DFT results

Within r²SCAN+U+rVV10, VHBr₄ in C2/c is found to have an electron effective mass of 10.00 m_e. A (101) slab of NdMgSn in I4/mmm (Mg termination above Nd and, on the other side, Nd termination above Sn) was studied in DFT-r2SCAN, where its mean surface excess energy per unit area equals 1.26 J m⁻² and its isotropic part of the mean tensile surface stress equals 0.5 N/m. Within DFT-r2SCAN, TaTcSi in P6̄2m is found to have a Tc–Si nearest-neighbor distance of 2.41 angstrom and a Ta–Si nearest-neighbor distance of 2.65 angstrom. spinel cadmium indate in Fd3̄m (biaxially strained by -2% in the (110) plane) was studied in DFT-r2SCAN, where its minimum optical phonon frequency ω_min at the Γ point (imaginary modes negative) equals 79.42 cm^-1, its orientationally averaged electronic relative permittivity εr,∞ equals 4.336 and its polarization-averaged long-wavelength refractive index equals 2.082. AsH in Cm was studied in HSE06+D3(BJ), where its computed minimum direct energy gap equals 0.900 eV. Within r²SCAN+U shifted to the HSE06 gap, Cs₂CrCl₅·4H₂O in C2/c is found to have a long-wavelength limit of the optical refractive index n∞ of 1.59, an electronic part of the relative permittivity (εel) of 2.54, an index of refraction at 589 nm of 1.61, a long-wavelength birefringence of 0.096, a Δn at 589 nm of 0.107 and an Abbe value of 43. The 119Sn Mössbauer resonance in Ca₁₀Sn₆F in I4̄2m was studied in DFT-r2SCAN, where its average isomer shift relative to CaSnO₃ or SnO₂ equals 1.87 mm/s. RuAl₅ in P3̄m1 was studied in PET-OMat-S (machine-learned potential), where its K0 equals 98 GPa.